DFT results

Q: What does r2SCAN+U give for rhombohedral BaTiO3 (space group R3m)?
A: The enthalpy of formation is -3.41 eV atom⁻¹.
When BaTiO3 (P4mm) is measured, the formation enthalpy is -1659.8 kJ/mol (298 K).

Task: estimate the r2SCAN result for Cu3Rh4O8 (space group R-3m).
Answer: theoretical density 6.48 g/cm^3, ΔE vs. competing phases 54 meV per atom, cohesion energy 4.52 eV atom⁻¹ and DOS at EF 0.11 per eV per atom

Task: estimate the PBEsol result for SrLaO2 (space group P4/nmm).
Answer: intrinsic resistivity at 300 K 31.8 micro-ohm cm

Task: estimate the vdW-DF-C09 result for monoclinic FeCr2S2Se2 (space group C2/m) (+0.8% (001) biaxial strain).
Answer: net spin moment 0.29 μB per atom

Q: What does r2SCAN give for V2IBr3 (space group Pc)?
A: The enthalpy of formation is -1.08 eV atom⁻¹.

Task: estimate the r2SCAN result for orthorhombic ScRu2Si2 (space group Pbcm).
Answer: enthalpy of formation -0.86 eV atom⁻¹

Q: What does r2SCAN give for hexagonal ThRhSn (space group P-62m)?
A: The modulus of rigidity is 53 GPa and the E is 139 GPa.

Q: What does r2SCAN give for rhombohedral InAlO3 (space group R3m)?
A: The net spin moment is 0.00 μB per atom.